Task: estimate the HSE06 + SOC result for monoclinic Al1 Cu1 Te2 (space group Pm).
Answer: intrinsic conductivity per unit relaxation time (σ/τ) at T = 600 K 1.1e-05 ×10¹⁸ per Ω m s and intrinsic conductivity per unit relaxation time (σ/τ) at T = 900 K 0.0016 ×10¹⁸ per Ω m s